Calculated properties

BiSbTe4 in P-6m2 by LDA => volume of the conventional unit cell 187.8 Å³, number of atoms in the cell 6, volume per atom 31.30 Å³
La3Y3Au4Zn2 in I4/mmm by MACE-MPA-0 (machine-learned potential) => volume of the conventional unit cell (24 atoms) 605.2 Å³
RbK3S2 in P-4m2, #115 by PBEsol => volume of the conventional unit cell 205.5 Å³, number of formula units Z 1, volume per atom 34.24 Å³
MgBe4SSe4 in R3m, #160 by r2SCAN => volume of the conventional unit cell (hexagonal axes) 548.2 Å³, number of formula units Z 3, volume per atom 18.27 Å³
AgScS2 in P-4m2, #115 by PBEsol => volume of the conventional unit cell (4 atoms) 92.56 Å³
Sc2Ni2Ge in C2/c by r2SCAN => volume of the conventional unit cell 311.8 Å³, number of formula units Z 4, volume per atom 15.59 Å³
K3NaRu2O8 in C2/c by r2SCAN => volume of the conventional unit cell 921.8 Å³, number of atoms in the cell 56
Zr3Ga4 in Cmcm, #63 by r2SCAN => volume of the conventional unit cell (28 atoms) 516.9 Å³
Ag2VPO6 in C2/m, #12 by PBEsol => volume of the conventional unit cell 487.7 Å³, number of atoms in the cell 40
vacancy-ordered double perovskite Rb2PtBr6 in Fm-3m by r2SCAN+rVV10 => volume of the conventional unit cell 1108 Å³, number of formula units Z 4
Mg2Rh2Hg in Cmcm, #63 by LDA => volume of the conventional unit cell 307.0 Å³, number of atoms in the cell 20, volume per atom 15.35 Å³
B19 NbPt by r2SCAN => volume of the conventional unit cell 64.90 Å³, number of formula units Z 2, volume per atom 16.22 Å³